DFT results

1. TiAl2 contact to H-terminated diamond(111): r2SCAN with HSE06 band edges (remark: this method failed its lab check) electron barrier 4.80 eV, hole barrier 0.49 eV
2. orthorhombic GeSe(001) with a cubic CoSi2(110) overlayer: r2SCAN+rVV10 with HSE06 band edges (remark: this method failed a lab check: a barrier's change between two metals on one substrate) electron barrier 0.76 eV, hole barrier 0.57 eV
3. P-3m1 PdTe2(0001) on Pm-3m BaSnO3(100): r2SCAN+rVV10 with HSE06 band edges (remark: this method failed a lab check: a barrier's change between two metals on one substrate) electron barrier 0.761 eV, hole barrier 1.82 eV
4. RhGe on InAs(110): r2SCAN with HSE06 band edges (remark: this method failed a lab check: a barrier's change between two contacts on one III–V crystal; this method failed a lab check: a barrier's change between two nitrides or other such compounds on Si or Ge) electron barrier -0.379 eV, hole barrier 0.629 eV
5. hexagonal AlN(11-20) with a fcc Pd(111) overlayer: r2SCAN+rVV10 with HSE06 band edges (remark: this method failed a lab check: a barrier's change between two metals on one substrate) electron barrier 3.41 eV, hole barrier 2.24 eV
6. cubic Dy2O3(110) with an orthorhombic PdSi(011) overlayer: r2SCAN+rVV10 with HSE06 band edges (remark: this method failed a lab check: a barrier's change between two metals on one substrate; 4f levels left out) electron barrier 1.66 eV, hole barrier 3.83 eV
7. amorphous Sn0.5Ti0.5O1.45N0.36/GaN interface: r2SCAN with hybrid band edges (remark: a learned potential made the glass; this method failed a lab check: barrier for electrons) electron barrier 0.085 eV
8. kesterite Cu2ZnGeTe4(001) with a tetragonal TiGa3(001) overlayer: r2SCAN+rVV10 with HSE06 band edges (remark: this method failed a lab check: a barrier's change between two metals on one substrate) electron barrier 0.04 eV, hole barrier 0.35 eV
9. orthorhombic InBr(010) with an orthorhombic Nb2B3(010) overlayer: r2SCAN+rVV10 with HSE06 band edges (remark: this method failed a lab check: a barrier's change between two metals on one substrate) electron barrier -0.21 eV, hole barrier 1.52 eV
10. amorphous Hf0.6Dy0.4O1.8/4H-SiC interface: r2SCAN with hybrid band edges (remark: a learned potential made the glass; this method failed a lab check: barrier for electrons; 4f levels left out) electron barrier 0.59 eV
11. LaRh3 contact to Si(001): r2SCAN with HSE06 band edges (remark: this method failed its lab check) electron barrier 0.57 eV, hole barrier 0.55 eV
12. La(111)/HfO2(110) (polar orthorhombic hafnia type): r2SCAN+rVV10 with HSE06 band edges electron barrier 1.63 eV